First-principles data

Crystal & Symmetry & Method & Result \\
\hline
Y$_2$LaCs$_3$Se$_6$ & C2/m, monoclinic & r²SCAN+rVV10 & hull distance 5 meV/atom; cohesive energy (E$_{coh}$) 4.68 eV per atom; density 4.95 g/cm3 \\
PuThO$_4$ & R$\bar{3}$m, rhombohedral & r²SCAN & hull distance 16 meV/atom; cohesive energy (E$_{coh}$) 7.29 eV per atom; density 10.74 g/cm3; ΔH$_f$ (incl. SOC) -3.884 eV per atom \\